Computed values

r2SCAN meta-GGA gives orthorhombic GdPtGe in Pnma a net magnetic moment μ of 0.0 μB/atom.